{"formula": "TiPdZn₂ intermetallic", "sg": "F4̄3m, No. 216", "xc": "LDA", "cell volume V [Å³]": 220.4, "number of atoms in the cell": 16}
{"formula": "tungsten ruthenium cobalt silicide (WRu₃CoSi₅)", "sg": "P4mm, No. 99", "xc": "r2SCAN", "cell volume V (10 atoms) [Å³]": 123.0, "volume per atom [Å³]": 12.30}
{"formula": "BaSrPb₂ intermetallic", "sg": "Pm, No. 6", "xc": "PET-OMat-S (machine-learned potential)", "cell volume V [Å³]": 161.6, "number of formula units Z": 1}
{"formula": "Ta3Nb3Sn2", "sg": "R32", "xc": "MACE-MPA-0 (machine-learned potential)", "cell volume V (hexagonal axes, 24 atoms) [Å³]": 448.8, "volume per atom [Å³]": 18.70}
{"formula": "NaZn2GaCl6", "sg": "C2/c", "xc": "r2SCAN+rVV10", "cell volume V (40 atoms) [Å³]": 1026}
{"formula": "CsCl-type CsI", "sg": "Pm-3m", "xc": "r2SCAN-L", "cell volume V [Å³]": 96.58, "number of formula units Z": 1}
{"formula": "galena (lead monosulfide)", "sg": "Fm3̄m, No. 225", "xc": "TPSS", "cell volume V [Å³]": 212.9, "number of formula units Z": 4, "volume per atom [Å³]": 26.61}
{"formula": "RaSb2O6", "sg": "P-31m", "xc": "PET-MAD-S 1.6 (machine-learned potential)", "cell volume V [Å³]": 148.1, "number of atoms in the cell": 9, "volume per atom [Å³]": 16.45}
{"formula": "RuNiPtIn", "sg": "F-43m", "xc": "SOGGA", "cell volume V (16 atoms) [Å³]": 232.9, "volume per atom [Å³]": 14.56}
{"formula": "CdTe (cadmium(II) telluride)", "sg": "R3m, No. 160", "xc": "PBEsol", "cell volume V (hexagonal axes, Z = 18) [Å³]": 1230}
{"formula": "Ta₄Ti₃ intermetallic", "sg": "P6/mmm, No. 191", "xc": "PBEsol", "cell volume V (Z = 1) [Å³]": 118.7, "volume per atom [Å³]": 16.95}
{"formula": "Sc4BSb2", "sg": "I4/mmm", "xc": "PBEsol", "cell volume V (Z = 2) [Å³]": 297.6}
{"formula": "strontium gold tin sulfide (SrAu₂SnS₄)", "sg": "I222, No. 23", "xc": "SevenNet-l3i5 (machine-learned potential)", "cell volume V (Z = 2) [Å³]": 436.9, "volume per atom [Å³]": 27.31}
{"formula": "In₃Al₂NAs₄", "sg": "Cm, No. 8", "xc": "r2SCAN+rVV10", "cell volume V (Z = 2) [Å³]": 455.1}
{"formula": "LiAuSn", "sg": "P63/mmc", "xc": "SevenNet-l3i5 (machine-learned potential)", "cell volume V [Å³]": 120.3, "number of formula units Z": 2}
{"formula": "lanthanum rhodium fluoride (LaRhF₆)", "sg": "Fm3̄m, No. 225", "xc": "r2SCAN", "cell volume V [Å³]": 633.0, "number of formula units Z": 4, "volume per atom [Å³]": 19.78}